With MACE-MPA-0 (machine-learned potential), we obtain for magnesium monoxide a cell volume (8 atoms) of 77.12 Å³.
Calculations on cubic Ba<sub>2</sub>TiSnO<sub>6</sub> (#225) with MACE-MPA-0+D3(BJ) (machine-learned potential) yield a cell volume of 539.8 Å³ and a number of atoms in the cell of 40.
With HSE06, we obtain for Na2CaMgAs2 (P-4m2) a cell volume of 157.1 Å³ and a number of atoms in the cell of 6.
With vdW-DF-cx, we obtain for monoclinic Mo<sub>4</sub>S<sub>3</sub>Te<sub>5</sub> (#6) a cell volume of 284.6 Å³ and a number of formula units Z of 1.
With r2SCAN+rVV10, we obtain for trigonal Ni<sub>2</sub>NbSe<sub>6</sub> (#164) a cell volume (9 atoms) of 177.4 Å³.
Calculations on monoclinic Ag<sub>2</sub>In<sub>2</sub>Sn (#8) with LDA yield a cell volume (Z = 2) of 209.8 Å³.
Calculations on cubic ReZn (#221) with PBE yield a cell volume of 28.21 Å³ and a number of atoms in the cell of 2.
With PET-OMAD-S (machine-learned potential), we obtain for tetragonal Zr<sub>2</sub>Sb (#139) a cell volume (12 atoms) of 262.9 Å³.
Calculations on trigonal In<sub>19</sub>As<sub>14</sub>Te<sub>7</sub> (#157) with r2SCAN+rVV10 yield a cell volume of 1225 Å³ and a number of atoms in the cell of 40.
Calculations on triclinic Ca<sub>3</sub>Cr<sub>3</sub>(PO<sub>4</sub>)<sub>4</sub> (#2) with r2SCAN+U yield a cell volume (52 atoms) of 664.6 Å³.
Calculations on orthorhombic Sr<sub>2</sub>ZnAs<sub>2</sub> (#72) with r2SCAN+rVV10 yield a cell volume of 531.2 Å³ and a number of formula units Z of 4.
Calculations on RbClF2 (R-3m) with r²SCAN yield a cell volume (hexagonal axes) of 310.3 Å³ and a number of formula units Z of 3.